{"compound": "Co5MnLu2B2", "space_group": "P4/mbm", "method": "r2SCAN", "shear modulus of elasticity [GPa]": 105, "modulus of elasticity [GPa]": 257}
{"compound": "Cs4AuCl3", "space_group": "Cmmm", "method": "r2SCAN+rVV10", "density [g/cm3]": 4.08, "energy above the lowest-energy combination of other phases [meV atom⁻¹]": 60, "E_coh [eV per atom]": 3.13}